DFT results

According to AM05, VInF₃ (#221) has a net magnetic moment of 0.00 μB per formula unit.

At the r2SCAN level, pyrochlore Lu2Ge2O7 (Fd-3m) shows a net magnetic moment of 0.00 μB per formula unit.

At the r2SCAN level, CaTi₂Ir₂ (#139) shows a total spin moment of 0.00 μB/formula unit.

According to r2SCAN+rVV10, Y₂(BF₄)F₅ (#11) has a net moment per formula unit of 0.00 μB.

According to r2SCAN, Hf₄NiPt₃ (#25) has a magnetic moment of 0.00 μB per formula unit.

At the r2SCAN level, A15 niobium-germanium (#223) (remark: the magnetic order is undecided) shows a net moment of 0.51 μB per formula unit.

At the r2SCAN level, Ca₂TiF₆ (#71) shows a magnetic moment of 2.00 μB/formula unit.

At the HSE06 level, ZnGa2TiN4 (Pmn21) shows a total magnetic moment of 0.00 μB per formula unit.

According to r2SCAN+rVV10, Co₃NiO₈ (#166) (remark: other calculations of this phase find no net moment) has a magnetic moment of 3.0 μB/formula unit.

At the r2SCAN level, SrAl₂O₄ (strontium aluminate) (#40) shows a total magnetic moment of 0.00 μB per formula unit.

At the HSE06+D3 level, PtSbAs (#198) shows a total spin moment per formula unit of 0.00 μB.

According to PBEsol, TaV₂MoO₆ (#146) (remark: doubtful; other calculations of this phase find no net moment) has a total spin moment of 3.02 μB/formula unit.

At the vdW-DF-cx level, SrZn₂Sb₂ (#164) shows a total spin moment of 0.00 μB per formula unit.

At the HSE06 level, Li₄TaNb₃O₁₂ (#146) shows a total magnetic moment per formula unit of 0.00 μB.

At the r2SCAN+rVV10 level, Zr₃CO₄ (#164) shows a magnetic moment per formula unit of 0.00 μB.

At the r2SCAN level, Cd₂SeS (#26) shows a net moment of 0.00 μB per formula unit.